Computed values

We ran r2SCAN+rVV10 with HSE06 band edges on vanadium substituting for Cd in ordered CdTe$_{0.75}$Se$_{0.25}$ in #215 and found that its zero-phonon line for hole capture in charge state 0 is 0.80 eV, its relaxation energy for hole capture in charge state 0 is 0.27 eV, its average phonon energy for hole capture in charge state 0 is 17 meV, its Huang–Rhys factor S (lower bound, hole capture, q = 0) is 15.7, its classical barrier height E$_{b}$ for nonradiative h⁺ capture at q = 0 is 0.27 eV and its E$_{em}$ (radiative h⁺ capture, initial charge 0) is 0.53 eV.

We ran r2SCAN on Ca$_{2}$Rh$_{4}$Sn$_{3}$Sb in #115 and found that its absorption cross section per particle volume (C$_{abs}$/V) for a small sphere immersed in water, 400 to 700 nm is 28 μm²/μm³ and its absorption cross section per particle volume (C$_{abs}$/V) for a small sphere immersed in water, 700 to 1350 nm is 5.0 μm²/μm³.

When In$_{2}$Al$_{5}$As$_{5}$Sb$_{2}$ in #160 is calculated with PBEsol, the transverse sound velocity v$_{t}$ of the polycrystalline aggregate is 2.658 km s⁻¹ and the elastic-constant Debye temperature T$_{D}$ is 297.4 K.

When FrSb$_{2}$S$_{4}$ in #2 is calculated with r2SCAN+rVV10, the occupation n_5s per Sb atom is 1.8, the Sb 5s-band center vs. VBM (occupied states) is -8.37 eV, the occupation n_5p per Sb atom is 2.5, the occupation n_3p per S atom is 4.6 and the S 3p-band center vs. VBM (occupied states) is -2.56 eV.

When MnIrAl2 in I4/mmm is calculated with r2SCAN, the zz component of the Mn electric-field-gradient tensor in its principal axis system is 4.54 ×10²¹ V/m², the EFG asymmetry (Mn) is 0.00, the magnitude of the Mn quadrupole coupling constant is 36.3 MHz, the highest Mn NQR frequency is 10.9 MHz, the zz component of the Al electric-field-gradient tensor in its principal axis system is -0.48 ×10²¹ V/m² and the EFG asymmetry (Al) is 0.00.

We ran PBEsol on MgZn$_{5}$O$_{6}$ in #157 (remark: doubtful) and found that its static k value is 9.

We ran r2SCAN+rVV10 on AlB2-type YSi$_{2}$(10$\bar{1}$1) grown on La$_{2}$TiO$_{5}$(001) (remark: this method failed a lab check: work of separation) and found that its work of separation is 1.35 J m-2.

When SrGeSe$_{2}$ in #15 is calculated with r2SCAN+rVV10, the atomic volume is 28 Å^3/atom.

When Y$_{4}$Bi$_{2}$PTe in #10 is calculated with r2SCAN+rVV10, the stiffness coefficient c$_{46}$ is 19.6 GPa.

We ran HSE06 on K$_{2}$CrF$_{8}$ in #12 and found that its calculated smallest direct gap is 2.28 eV.

When Cs$_{2}$SrPbBr$_{6}$ in #123 is calculated with r2SCAN+rVV10, the ⟨q$_{Bader}$⟩(Cs) is 0.89 e, the ⟨q$_{Bader}$⟩(Sr) is 1.57 e, the ⟨q$_{Bader}$⟩(Pb) is 1.20 e and the ⟨q$_{Bader}$⟩(Br) is -0.76 e.

When CuF in Fm-3m is calculated with r2SCAN, the calculated band gap is 0.0 eV.

Experiment gives FeO2H (Cmcm) a density of 4 g/cm³ (lepidocrocite (γ)). When lepidocrocite (FeO2H) in Cmcm is calculated with r2SCAN+U, the energy above hull (E$_{hull}$) is 60 meV/atom and the crystal density is 4.19 g/cm³.

We ran r2SCAN+rVV10 on NaCl(110) grown on GeSe(001), fit 2 and found that its work of separation is 0.265 J m-2, its minimum distance across the interface d$_{min}$ is 3.12 Å and its potential step due to the interface dipole is -0.161 eV.

When HfS2 in Fd-3m is calculated with PET-OMAD-S (machine-learned potential), the Voigt–Reuss–Hill shear modulus is 29.35 GPa, the polycrystalline Young's modulus (Hill) is 72.21 GPa, the elastic constant C$_{11}$ is 73.02 GPa, the elastic constant C$_{12}$ is 30.40 GPa, the elastic constant C$_{44}$ is 36.36 GPa and the Poisson's ratio ν$_{H}$ in the Hill approximation is 0.230.

We ran r2SCAN on Li$_{2}$Cu$_{2}$ZrSe$_{4}$ in #12 and found that its energy above hull (E$_{hull}$) is 23 meV/atom, its cohesive energy E$_{c}$ is 4.03 eV atom⁻¹ and its crystal density is 5.20 g/cm³.

We ran r2SCAN+rVV10 with HSE06 band edges on monolayer SnO on Ti(11-20) (remark: the sheet didn't stay whole; this method failed a lab check: a barrier's change between two contacts, against spectra) and found that its n-SBH is 1.956 eV and its p-SBH is 2.032 eV.

In the lab, ScYO3 (amorphous) shows a band gap of 6.0 eV (film). When ScYO3 in R-3 (on the lattice of ScInO3) is calculated with evGW0@PBEsol, the calculated band gap is 6.7 eV.

We ran BEEF-vdW on LiScZrCoCu2Al3 in Pm and found that its ΔE$_{f}$ is -0.3 eV atom⁻¹.

When a random alloy of HgS0.119Te0.881 in P3221 is calculated with HSE06, the calculated SOC-corrected band gap is 1.04 eV, the calculated smallest direct gap is 1.28 eV and the calculated band gap bowing parameter is 0.40 eV.

When RbLaS2 in R-3m is calculated with r2SCAN+rVV10, the basal-plane hole effective mass is 1.3 m₀ and the m$_{h}$* (∥ c) is 4.3 m₀.

When melt-quenched amorphous Mg$_{0.46}$Si$_{0.44}$Ti$_{0.1}$O$_{1.54}$ is calculated with r2SCAN (remark: a learned potential made the glass), the E$_{form}$ is -2.954 eV atom⁻¹.

When LiMn$_{2}$GeO$_{6}$ in #1 is calculated with r2SCAN+U shifted to the HSE06 gap, the calculated blueshift of the absorption onset from the bandgap is 0.26 eV, the direct absorption onset at α = 10 μm⁻¹ is 3.38 eV, the 589 nm absorption coefficient due to k-conserving transitions is 0.00 per μm and the ideal PCE at 0.5 μm absorber thickness (direct transitions only) is 14.5 %.

When ordered InP$_{0.4}$As$_{0.2}$Sb$_{0.4}$ in #119 is calculated with r2SCAN, the lattice constant a is 4.388 Å and the cell parameter along the c axis is 31.00 Å.

We ran r2SCAN on ScAu$_{5}$Zn$_{6}$ in #71 and found that its N(E$_{F}$) with SOC is 0.28 per eV per atom.

We ran r2SCAN on the 193Ir Mössbauer parameters of La$_{6}$Ir$_{2}$PtAu$_{3}$ in #12 and found that its isomer shift at Ir nuclei with respect to a metallic Ir absorber is 3.64 mm/s.

We ran r2SCAN on CaTiTeO6 in P312 and found that its stiffness coefficient c$_{11}$ is 254 GPa, its stiffness coefficient c$_{12}$ is 123 GPa, its stiffness coefficient c$_{13}$ is 58.2 GPa, its stiffness coefficient c$_{33}$ is 119 GPa, its stiffness coefficient c$_{44}$ is 45.8 GPa and its stiffness coefficient c$_{15}$ is -15.0 GPa.

We ran r2SCAN on CrMn$_{4}$Ru in #5 and found that its zz component of the Cr electric-field-gradient tensor in its principal axis system is -1.07 ×10²¹ V/m², its EFG asymmetry (Cr) is 0.24, its magnitude of the Cr quadrupole coupling constant is 3.90 MHz, its highest Cr NQR frequency is 1.97 MHz, its zz component of the Ru electric-field-gradient tensor in its principal axis system is 3.73 ×10²¹ V/m² and its EFG asymmetry (Ru) is 0.50.

When the (010) face of LaCO in #12 (film thickness 4.0 Å) is calculated with HSE06@PBE, the E$_{vac}$ − E$_{CBM}$ is 0.8 eV.

We ran r2SCAN on Sc$_{4}$As$_{3}$Se in #65 and found that its reflectivity (450 nm) is 39 %, its reflectivity (550 nm) is 36 %, its reflectivity (633 nm) is 35 % and its reflectivity (650 nm) is 35 %.

As measured, Li2CdSnS4 (Pmn21) has a band gap of 3.26 eV (orthorhombic). When wurtz-stannite Li$_{2}$CdSnS$_{4}$ is calculated with HSE06, the calculated band gap is 3.1 eV.

When ordered W$_{0.75}$Mo$_{0.25}$Te$_{1.5}$Se$_{0.5}$ in #156 is calculated with r2SCAN+rVV10, the shortest W–Se bond length is 2.57 Å, the shortest Mo–Te bond length is 2.71 Å and the shortest W–Te bond length is 2.71 Å.